Calculated properties

[r2SCAN] Er3InN (Pm-3m): incompressibility = 100 GPa
[r2SCAN] Ge1 Pt4 Sc2 Si1 (Amm2): incompressibility = 181 GPa
[r2SCAN+rVV10] Sn2NbTe6 (C2/m): incompressibility = 31 GPa
[PET-OMat-S (machine-learned potential)] P1 Pd1 Sc1 (F-43m): incompressibility = 108 GPa
[vdW-DF] SrAu2 (P6/mmm): incompressibility = 51 GPa
[r2SCAN] Ta3AlC (Cmcm): incompressibility = 220 GPa
[PBEsol] Cr1 Fe1 Si2 (Fm-3m): incompressibility = 213 GPa
[rVV10+U] fluorite NpO2 (remark: doubtful): incompressibility = 199 GPa [experiment: bulk modulus 200 GPa]
[PBEsol] Na2AlH5 (P4/mmm): incompressibility = 25 GPa
[r2SCAN] rhombohedral perovskite LaCuO3: incompressibility = 176 GPa
[r2SCAN+U] O12 Pb2 V5 (P2/c): incompressibility = 61 GPa
[r2SCAN] La2CCl (R-3m): incompressibility = 68 GPa
[r2SCAN+rVV10] N2 Sr6 Te3 (I4/mmm): incompressibility = 41 GPa
[r2SCAN] Mg2 O13 Sn9 (C2/m): incompressibility = 55 GPa
[r2SCAN] Cu2 Rh1 Sr1 (R-3m): incompressibility = 74 GPa
[PBEsol] Ge1 Nb1 Pt1 (Pnma): incompressibility = 215 GPa
[r2SCAN+U] Ba1 O18 V13 (P-1): incompressibility = 159 GPa
[r2SCAN] Am1 C1 O5 Rb1 (P6_3/mmc): incompressibility = 35 GPa
[r2SCAN] Sm2InTe (P4/mmm): incompressibility = 59 GPa
[r2SCAN+rVV10] O1 S3 Si1 (P3_1): incompressibility = 10 GPa
[r2SCAN+U] Bi2Ga2Cr2O9 (Pbam): incompressibility = 106 GPa
[PBEsol] Ga2 O7 Si2 (C2/m): incompressibility = 185 GPa
[r2SCAN] Ga1 La1 O6 Te1 (P-31c): incompressibility = 146 GPa
[PET-OMAD-S (machine-learned potential)] Cd3Zn3S5Se (P3m1): incompressibility = 64 GPa
[r2SCAN] Co3Zn2Ge2 (R-3m): incompressibility = 151 GPa
[r2SCAN+rVV10] Rb2PtP2 (Cmcm): incompressibility = 26 GPa
[r2SCAN] O1 Sn2 Ti6 (P-3m1): incompressibility = 132 GPa
[PBEsol] Al1 S4 W1 (P2_1/c): incompressibility = 80 GPa
[r2SCAN+U+rVV10] Cr2 Mn1 O8 (P-3): incompressibility = 31 GPa
[r2SCAN+rVV10] As1 K1 Sn1 (P6_3mc): incompressibility = 31 GPa
[r2SCAN] B8 Bi2 O15 (P2_1): incompressibility = 29 GPa
[r2SCAN] B4 Nb1 Ti2 (Immm): incompressibility = 250 GPa